Simulation summary

PET-OMat-S (machine-learned potential) run on Ga₂AlPSb₂ in P3m1, no. 156, -1% biaxial strain in the (10-10) plane (remark: without LO-TO splitting) finished: highest zone-center phonon = 338 cm-1
r2SCAN+D4 run on SnAsTe₃ in R3m, no. 160 finished: density = 6.37 g/cm³, energy above competing phases = 27 meV/atom, states at Fermi level = 0.47 per eV per atom
r2SCAN meta-GGA run on Y2C3 in I-43d finished: field gradient Vzz (Y) = -6.11 ×10²¹ V/m², field gradient's asymmetry (Y) = 0.00, field gradient Vzz (C) = -4.15 ×10²¹ V/m², field gradient's asymmetry (C) = 0.44
r2SCAN shifted to the HSE06 gap run on KCaIrH₆ in F4̄3m, no. 216 finished: onset of direct absorption at 10 per μm = 5.52 eV, direct absorption at 589 nm = 0.00 per μm, efficiency of an ideal solar cell 0.5 μm thick by direct absorption = 0.0 %
SOGGA11 run on ordered In₀.₈Ga₀.₂Sb in Imm2, no. 44 (remark: without LO-TO splitting) finished: highest zone-center phonon = 215 cm-1
HSE06 hybrid DFT run on CaInVF₆ in P312, no. 149 finished: formation energy = -3.21 eV/atom
r2SCAN+rVV10 run on BaMn2Bi2 in I4/mmm finished: cohesive energy = 3.39 eV/atom, density = 7.54 g/cm³, formation energy with spin-orbit coupling = -0.516 eV/atom
r2SCAN meta-GGA run on CrFeIr in P6̄m2, no. 187 finished: reflectance (450 nm) = 62 %, reflectance (550 nm) = 62 %, reflectance (633 nm) = 60 %, reflectance (650 nm) = 61 %